First-principles data

Formula  Symmetry  Method  Mean Bader charge (Rb) [e]  Mean Bader charge (Mn) [e]  Mean Bader charge (Pu) [e]  Mean Bader charge (Se) [e]
Rb2MnPu2Se6  C2/m  r²SCAN+rVV10  0.81  1.21  1.81  -1.08